First-principles data

Sc₂Fe₂Si₂C (C2/m) by DFT-r2SCAN -> resistivity–mean free path product along the worst axis 48.3 ×10⁻¹⁶ Ω m²
SmMgPt (P-62m) by DFT-r2SCAN -> resistivity–mean free path product along the worst axis 21.5 ×10⁻¹⁶ Ω m²